Simulation summary

r2SCAN predicts that MnNi5P [No. 123] has a magnetisation of 0.66 T and a spin polarisation at Fermi level of 14 %.

r2SCAN+rVV10 gives I-4 BPO4(100) on Fm-3m LaP(100) a work of separation of 0.32 J/m², a shortest distance across of 2.77 Å and an interface dipole of -0.42 eV.

r2SCAN gives Zr3Ni2 [No. 127] a nearest neighbours (Ni–Ni) of 2.57 Å and a nearest neighbours (Zr–Ni) of 2.71 Å.

HSE06 predicts that mobile holes (h⁺) in TmBi2O4Br [No. 123] has a highest power factor over relaxation time (with a coefficient of at least 100 microvolt per K, 300 K) of 10 ×10¹⁰ W/(m K² s).

PBEsol predicts that Ti2Si2O7 [No. 12] has a density of 3.67 g/cm³ and an energy above competing phases of 105 meV/atom.

r2SCAN gives LiY2TlO [P4/mmm] a density of 6.93 g/cm³, an energy above competing phases of -18 meV/atom, a cohesive energy of 4.51 eV/atom and a states at Fermi level of 0.20 per eV per atom.

r2SCAN+U shifted to the HSE06 gap gives Rb2VO(P2O7) [P212121] a refractive index at long wavelengths of 1.60, an electronic permittivity of 2.56, a refractive index at 589 nm of 1.61, a birefringence at long wavelengths of 0.071, a birefringence at 589 nm of 0.076 and a Abbe number of 56.

r2SCAN gives Mg3CuGa2 [Ibam] a unscreened plasma energy of free electrons of 6.03 eV, a least unscreened plasma energy over polarisations of 4.30 eV, a lowest plasmon of 12.97 eV, a plasmonic quality −ε1/ε2 at 633 nm of 0.22, a sunlight absorbed by an opaque piece of 27 % and a daylight through a 10 nm film of 11 %.